Computed values

r2SCAN meta-GGA predicts that ScZrNiCu (Amm2) has a field gradient Vzz (Sc) of -1.81 ×10²¹ V/m², a field gradient's asymmetry (Sc) of 0.73, a quadrupole coupling size (Sc) of 9.64 MHz, a highest NQR line (Sc) of 1.95 MHz, a field gradient Vzz (Zr) of 1.48 ×10²¹ V/m² and a field gradient's asymmetry (Zr) of 0.91.
r2SCAN meta-GGA predicts that GdSrLiS₃ (No. 12) has a field gradient Vzz (Li) of -0.128 ×10²¹ V/m², a field gradient's asymmetry (Li) of 0.19, a quadrupole coupling size (Li) of 0.124 MHz, a highest NQR line (Li) of 0.062 MHz, a field gradient Vzz (Sr) of 3.21 ×10²¹ V/m² and a field gradient's asymmetry (Sr) of 0.13.
r2SCAN meta-GGA gives NbCrB (Pnma) a field gradient Vzz (Nb) of 1.87 ×10²¹ V/m², a field gradient's asymmetry (Nb) of 0.63, a quadrupole coupling size (Nb) of 14.4 MHz, a highest NQR line (Nb) of 2.33 MHz, a field gradient Vzz (Cr) of 2.97 ×10²¹ V/m² and a field gradient's asymmetry (Cr) of 0.35.
r²SCAN+rVV10 predicts that CaSeBr (No. 12) has a field gradient Vzz (Br) of -3.27 ×10²¹ V/m², a field gradient's asymmetry (Br) of 0.35, a quadrupole coupling size (Br) of 24.4 MHz and a highest NQR line (Br) of 12.4 MHz.
r²SCAN+rVV10 predicts that ScYLa₂Se₆ (No. 14) has a field gradient Vzz (Sc) of 1.40 ×10²¹ V/m², a field gradient's asymmetry (Sc) of 0.43, a quadrupole coupling size (Sc) of 7.44 MHz and a highest NQR line (Sc) of 1.56 MHz.
r2SCAN meta-GGA gives ZnNi₄Y₂Ge₃ (No. 115) a field gradient Vzz (Y) of 2.37 ×10²¹ V/m², a field gradient's asymmetry (Y) of 0.64, a field gradient Vzz (Zn) of -1.28 ×10²¹ V/m², a field gradient's asymmetry (Zn) of 0.00, a quadrupole coupling size (Zn) of 3.77 MHz and a highest NQR line (Zn) of 1.13 MHz.
r2SCAN meta-GGA predicts that GaPt₆Ba₂As (No. 166) has a field gradient Vzz (Ba) of -7.15 ×10²¹ V/m², a field gradient's asymmetry (Ba) of 0.00, a quadrupole coupling size (Ba) of 40.8 MHz, a highest NQR line (Ba) of 20.4 MHz, a field gradient Vzz (Ga) of -11.3 ×10²¹ V/m² and a field gradient's asymmetry (Ga) of 0.00.
r²SCAN+rVV10 predicts that HfCuBi₂S₅ (No. 36) has a field gradient Vzz (Cu) of 4.48 ×10²¹ V/m², a field gradient's asymmetry (Cu) of 0.24, a quadrupole coupling size (Cu) of 23.8 MHz, a highest NQR line (Cu) of 12.0 MHz, a field gradient Vzz (Hf) of -4.22 ×10²¹ V/m² and a field gradient's asymmetry (Hf) of 0.89.